First-principles data

When CdBi2O6 [C2/m] is calculated with DFT-PBEsol, the unit cell volume (18 atoms) is 269.0 Å³ and the volume per atom is 14.94 Å³. When URuGa [P6̄2m] is calculated with DFT-PBEsol, the unit cell volume is 157.3 Å³, the number of formula units Z is 3 and the volume per atom is 17.48 Å³. We ran PET-MAD-S 1.6 (machine-learned potential) on Pb₂SeS₃ [Pma2] and found that its unit cell volume is 298.1 Å³, its number of formula units Z is 2 and its volume per atom is 24.84 Å³. We ran PBE+D3 on ZnTa₂O₆ [P4₂/mnm] and found that its unit cell volume (18 atoms) is 209.2 Å³ and its volume per atom is 11.62 Å³.